formula, space group, method, remark, total spin moment [μB/formula unit]
BaCaV2Ni2Sb4, C222, r2SCAN+rVV10, another spin order may be lower, 3.16
Zn2InNbN4, Pmn21, r2SCAN+rVV10, -, 0.00
calcium magnesium hydride (CaMg2H6), P-31m, HSE, -, 0.00
Sr2MnV2O8(OH), P2_1, r2SCAN+U, -, 4.00
Ti-V-Al compound TiV2Al, P4/mmm, r²SCAN, -, 0.00
yttrium bismuth scandium sulfide (YBiSc2S6), R3, r²SCAN, -, 0.00
lithium palladium oxide (LiPd2O4), Imma, r²SCAN, -, 0.00
InAsO4 (indium orthoarsenate), I4_1/amd, r2SCAN+rVV10, -, 0.00
calcium copper lead arsenide (Ca3Cu2Pb2As4), P-3m1, r²SCAN, -, 0.00
Cu2MnGeS2Te2, Fmm2, HISS, other calculations of this phase find no net moment, 5.00
Cu2Ge3O8, C2/m, r2SCAN+U+rVV10, -, 0.00
SrLaYScO5Cl, Pcca, r2SCAN+rVV10, -, 0.00
NbBr4F, I4/m, r2SCAN+rVV10, -, 0.00
magnesium manganese selenide (MgMn2Se4), Fd-3m, GGA-PBEsol, -, 4.66
TiAuLi2, P4/mmm, GGA-PBEsol, another spin order may be lower, 1.58
LiP2VS6, P2/c, rev-vdW-DF2, not the ground state, 1.83